Computed values

According to r2SCAN+rVV10, monoclinic Br₂I₄In₂Np in C2/m has a valence-band hole effective mass at an angle of 3° to the reciprocal axis c* of 1.1 mₑ, an effective mass of holes in the b direction of 1.2 mₑ and an effective mass of holes at 3° to the a-axis of 1.7 mₑ.
According to DFT-r2SCAN, monoclinic CaO₇Si₂Ti in C2 has a hole effective mass along a direction 6° from [101̄] of 1.6 mₑ, a hole effective mass along a direction 16° from [101] of 4.6 mₑ and an effective mass of holes in the b direction of 7.7 mₑ.
At the r2SCAN+rVV10 level, monoclinic BiCl₆CuRb in C2 shows a hole effective mass along [100] of 7.3 mₑ, a mh* (⊥ ab plane) of 9.5 mₑ and an effective mass of holes in the b direction of 14 mₑ.
According to DFT-r2SCAN, rhombohedral InO₁₂P₃Zr₂ in R3̄c has a m* of holes parallel to the (001) plane of 20 mₑ and a mh* (∥ c) of 6.3 mₑ.